Computed values

[r²SCAN with HSE06 band edges] TiO2(B) [C2/m], Ti vacancy, site 4i at 0.19 0 0.78, in the growth that favours it most: formation energy (EF = Eg/2) = 5.12 eV
[r²SCAN with HSE06 band edges] bismuth tantalum oxide (BiTa7O19) [P-6c2, No. 188], tantalum-site vacancy, Wyckoff 2c, x = 1/3, y = 2/3, z = 0, under growth conditions that most favour this defect: formation energy (EF = Eg/2) = 4.05 eV